DFT results

Within r2SCAN, NiSi2 (space group Fm-3m) is found to have a density of states at the Fermi level of 0.27 per eV per atom.
Within r2SCAN, Zr2RhCu (space group Amm2) is found to have an electric field gradient Vzz at Rh of 6.60 ×10²¹ V/m², a rhodium electric field gradient (EFG) asymmetry parameter of 0.76, an electric field gradient Vzz at Cu of 4.48 ×10²¹ V/m², a copper electric field gradient (EFG) asymmetry parameter of 0.24, a magnitude of the Cu quadrupole coupling constant of 23.8 MHz and a highest ν_NQR(Cu) of 12.0 MHz.
Within r2SCAN, Ho3ScO6 (space group R-3) (at 600 K) is found to have a lattice thermal conductivity along the a axis of 6.0 W/m·K, a lattice thermal conductivity along [010] of 6.0 W/m·K and a κL,c of 5.3 W/m·K.
Within r2SCAN, WMoSeS3 (space group P-6m2) is found to have a Kurtz–Perry effective second-harmonic generation coefficient dKP of 9.55 pm/V, a maximum SHG coefficient d for parallel pump and harmonic polarizations of 13.8 pm/V and a Miller δ of 0.008 pm/V.
KLi6TaO6 (space group R-3m) was studied in HSE06, where its calculated electronic band gap equals 6.21 eV.
AlC3N5 (space group Pnma) was studied in r2SCAN+rVV10, where its enthalpy of formation equals -0.31 eV/atom.
AgAsO3 (space group R-3) was studied in r2SCAN + SOC (remark: The undoped crystal's own electrons and holes change the coefficient by 10 μV/K or more up to 10¹⁹ per cm³ at 900 K, and the second set's often at heavier doping and lower temperature too. Those values hang on the gap, and on giving electrons and holes the same relaxation time. r2SCAN usually makes a gap too narrow. HSE06 gives these bands a gap of 2.17 eV), where its intrinsic carrier density at 600 K equals 9.1e+15 cm^-3 and its intrinsic carrier density at 900 K equals 4e+17 cm^-3.
Within r2SCAN, V5MoAl2 (space group I4/mmm) is found to have a B0 of 154 GPa.